r2SCAN+U+V (U and V by linear response) predicts that perovskite VKF3 (element: V) has an energy gap at the r²SCAN+U+V level of 4.93 eV.
r2SCAN+U+V (U and V by linear response) gives W2Mn3Br12 (space group C2/m) (element: W) an energy gap at the r²SCAN+U+V level of 3.63 eV.
r2SCAN+U+V (U and V by linear response) gives Fe2Rb3Br2Cl7 (space group C2/m) (element: Fe) an energy gap at the r²SCAN+U+V level of 1.86 eV.